DFT-r2SCAN gives rhombohedral Sc₄N [R3̄m] a formation enthalpy of -0.87 eV/atom.